Computed values

monoclinic Na2FeF4 (space group Cm)
functional: r2SCAN+rVV10
density: 3.21 g/cm³
energy above competing phases: 73 meV/atom
cohesive energy: 4.23 eV/atom

Ca2CdP2 (space group Cmc21)
functional: r2SCAN, of the electrons alone, at long wavelengths
birefringence: 0.063
refractive index: 2.891

tetragonal Ti2TaMoAl12 (space group P4/mmm), +4.5% [110]/[001] shear strain
functional: EAM (force field)
remark: doubtful: it relaxed to a cell whose proportions differ from the given one's by over 8%
energy relative to the unstrained cell: 3.196 meV/atom
shear stress: 1.346 GPa

B2 PdCu (space group Pm-3m), +2.4% biaxial strain in the (001) plane, other dimensions held
functional: PBEsol
resistivity times mean free path, ρλ (along c): 8.707 10⁻¹⁶ Ω m²
energy relative to the unstrained cell: 16.55 meV/atom
mean in-plane stress, positive in tension: 7.968 GPa

Yb2InPb2 (space group P4/mbm)
functional: r²SCAN
magnetic moment: 0.00 μB/atom

cubic CeB3C3 (space group Pm-3n)
functional: r²SCAN
formation energy: -0.12 eV/atom

HoScCF2 (space group P3m1)
functional: HSE06
remark: 4f levels left out
computed band gap: 1.98 eV

zinc blende indium monophosphide (space group F-43m), biaxially strained by +1.5% in the (001) plane
functional: GLLB-SC
electron effective mass: 0.08 m_e
measured: unstrained InP (F-43m): electron mass 0.077 m_e (conductivity)

monoclinic Pt3Zn (space group P2/m), (10-1) slab
functional: r²SCAN
work function: 5.34 eV

HfSeS (space group P-3m1)
functional: PBE+D3(BJ)
remark: doubtful: the gap is so narrow that the bands may be crossed or inverted
computed smallest direct gap: 0.902 eV

ScUO3 (space group Pnma)
functional: r2SCAN+U
largest atomic moment: 2.38 μB
magnetisation: 0.00 T
lead of parallel spins over the best other order: -12 meV per magnetic atom

LiCaAlH6 (space group P312)
functional: r²SCAN
density: 1.43 g/cm³
energy above competing phases: 10 meV/atom
cohesive energy: 2.75 eV/atom

tetragonal TiHfCN (space group P4/mmm)
functional: r²SCAN
lowest optical phonon at the zone centre (negative if imaginary): 224.4 cm⁻¹
resistivity from phonons at 300 K (in the basal plane): 15.81 μΩ cm
resistivity from phonons at 300 K (along c): 16.32 μΩ cm
electron-phonon coupling constant λ: 0.522
electrons' mean free path at 300 K: 6.875 nm

B2NAs (space group P-4m2), -1% biaxial strain in the (001) plane
functional: GFN1-xTB (tight binding)
energy relative to the unstrained cell: 2.726 meV/atom
mean in-plane stress, positive in tension: -4.629 GPa

tetragonal MgAu2Sn (space group P4/mmm)
functional: r²SCAN
computed band gap: 0.00 eV

orthorhombic nickel(I) fluoride (space group Cmmm)
functional: r2SCAN+U
density: 5.79 g/cm³
energy above competing phases: 733 meV/atom